Computed values

orthorhombic IrFeMg (space group Imma) by r2SCAN -> bulk modulus B0 149 GPa
Rb3Pr3P4S16 (space group P-1), interstitial H, in the growth that favours it most by r2SCAN+rVV10 with HSE06 band edges -> formation energy at the VBM for charge state +1 -0.22 eV, formation energy at the VBM for charge state 0 1.98 eV, formation energy at the VBM for charge state -1 3.73 eV
tetragonal Ir₃NiSc₂Si₄ (space group P4̄m2) by r2SCAN -> DOS at EF with SOC 0.39 per eV per atom, cohesion energy calculated with SO coupling 5.98 eV/atom
Zr4Au2In5 (space group P2/m) by r2SCAN -> Zr 4d orbital occupancy per atom 3.1, Zr 4d-band center vs. EF (occupied states) -1.80 eV, Au 5d orbital occupancy per atom 9.5, Au 5d-band center vs. EF (occupied states) -5.23 eV, In 5s orbital occupancy per atom 1.1, In 5s-band center vs. EF (occupied states) -5.93 eV
trigonal GaSc₂F₉ (space group P3̄m1) by r2SCAN -> electron effective mass 6.50 mₑ
hexagonal Nd₃CsSe₄ (space group P6₃/mmc) by r2SCAN+rVV10 -> modulus of elasticity in shear 25 GPa, modulus of elasticity 64 GPa
trigonal RhAgTeO₆ (space group P3̄1c) by r2SCAN -> first-neighbor distance r(Te–O) 1.95 Å, first-neighbor distance r(Rh–O) 1.97 Å, first-neighbor distance r(Ag–O) 2.32 Å
a-Zn₂₃.₃Ga₁₇.₁Sn₃.₅O₅₆ by r2SCAN+rVV10 (remark: a learned potential made the glass) -> average Born dynamical charge of gallium 2.92 e, average Born dynamical charge of oxygen -2.02 e, average Born dynamical charge of tin 3.95 e, average Born dynamical charge of zinc 2.12 e
orthorhombic Ga₂SbB₂As₅ (space group Imm2) by MACE-MPA-0 (machine-learned potential) -> bulk modulus B0 54 GPa
CuAu-I AlInAs₂, (0 0 1) surface, outermost layer a half layer of In, subsurface As by r2SCAN+rVV10 -> empty surface state depth below EC 0.14 eV, scalar surface stress ½ Tr f (positive if tensile) 0.4 N/m
K2AcUS4 (space group P2/m) by r2SCAN+rVV10 -> magnitude of the U spin magnetic moment with spin-orbit coupling 2.46 μB, net spin moment with SOC 2.89 μB per formula unit
cubic strontium disilicide (SrSi₂) (space group P4₃32), hole transport by HSE06 + SOC -> absolute Seebeck coefficient S(T = 600 K) at doping level N = 1e+18 cm⁻³ 93 μV K⁻¹, absolute Seebeck coefficient S(T = 600 K) at doping level N = 1e+19 cm⁻³ 100 μV K⁻¹, absolute Seebeck coefficient S(T = 600 K) at doping level N = 1e+20 cm⁻³ 125 μV K⁻¹, absolute Seebeck coefficient S(T = 600 K) at doping level N = 1e+21 cm⁻³ 52 μV K⁻¹
hexagonal In₃Au₂Mg₃ (space group P6̄2m) by r2SCAN -> imaginary part of the dielectric constant due to interband transitions at 3 eV 6.4, imaginary part of the dielectric constant due to interband transitions at 5 eV 1.8
InSb₂Se, two-dimensional (2D) nanosheet, two monolayers in the same orientation, antimony above selenium by HSE06+D3(BJ) (remark: doubtful) -> work function φ 5.4 eV
tetragonal calcium oxide (CaO) (space group P4₂/mnm) by WC -> lowest zone-centre optic mode frequency (negative when imaginary) 74.37 cm-1
CsMg3ZnPAs2 (space group Pmm2), -0.5% biaxial strain in the (010) plane by SCAN0 -> calculated minimum vertical band gap 2.621 eV, median energy of optical transitions 5.726 eV